DFT results

r2SCAN run on ScIrSi [Pnma] finished: total magnetic moment = 0.00 μB per formula unit
r2SCAN run on ScZr4C4O [#160] finished: total magnetic moment = 0.00 μB per formula unit
r2SCAN run on Ga3O3N [#166] finished: total magnetic moment = 0.00 μB per formula unit
MS-PBEl run on LiErS2 [#166] (remark: other calculations of this phase find no net moment) finished: total magnetic moment = 3.0 μB per formula unit
HSE06 run on Mn2Pt3Au3 [#47] (remark: another spin order may be lower) finished: total magnetic moment = 9.53 μB per formula unit
r²SCAN+U run on V2WO7 [P21/c] (remark: the magnetic order is undecided) finished: total magnetic moment = 0.00 μB per formula unit
r²SCAN+D4 run on RaBON [#167] finished: total magnetic moment = 0.00 μB per formula unit
r²SCAN+U run on Cu2O [Pn-3m] finished: total magnetic moment = 0.00 μB per formula unit
LDA run on Nb3S2 [#139] finished: total magnetic moment = 0.00 μB per formula unit
r2SCAN run on Zr5Mn [Cmmm] finished: total magnetic moment = 0.00 μB per formula unit
r2SCAN run on Ti10Ta5C12 [#157] finished: total magnetic moment = 0.00 μB per formula unit
r2SCAN run on Ag3Al2C [#194] finished: total magnetic moment = 0.00 μB per formula unit